Simulation summary

Q: What does DFT (r2SCAN) give for Y3CSb in Cmcm?
A: The electron population outside the atomic regions per formula unit is 0.09.

Task: estimate the DFT (r2SCAN) result for tetragonal Ag4 Zr3 in I4/mmm.
Answer: electron population outside the atomic regions per formula unit 0.22

Task: estimate the DFT (r2SCAN) result for tetragonal Ba5 Bi1 Ge2 in I4/mcm.
Answer: electron population outside the atomic regions per formula unit 0.19

Task: estimate the DFT (r2SCAN) result for hexagonal In1 O1 Y3 in P6_3/mmc.
Answer: electron population outside the atomic regions per formula unit 0.06

Task: estimate the r2SCAN+rVV10 result for rhombohedral Ag1 Ba2 Si1 in R3m.
Answer: electron population outside the atomic regions per formula unit 0.19

Q: What does r2SCAN+rVV10 give for orthorhombic Sb3 Y5 in Pnma?
A: The electron population outside the atomic regions per formula unit is 0.25.

Q: What does DFT (r2SCAN) give for tetragonal Ca1 Sc1 in P4/nmm?
A: The electron population outside the atomic regions per formula unit is 0.37.

Q: What does DFT (r2SCAN) give for cubic Dy6 Mn23 in Fm-3m?
A: The electron population outside the atomic regions per formula unit is 0.17.

Task: estimate the DFT (r2SCAN) result for cubic Co6 Sn1 Y12 in Im-3.
Answer: electron population outside the atomic regions per formula unit 1.43

Q: What does DFT (r2SCAN) give for Hf8Pd3In in P4/mmm?
A: The electron population outside the atomic regions per formula unit is 0.53.

Q: What does r2SCAN+rVV10 give for tetragonal Ba1 Bi1 Ca1 in I4/mmm?
A: The electron population outside the atomic regions per formula unit is 0.36.

Task: estimate the r2SCAN+rVV10 result for monoclinic La6 S5 in C2/m.
Answer: electron population outside the atomic regions per formula unit 0.23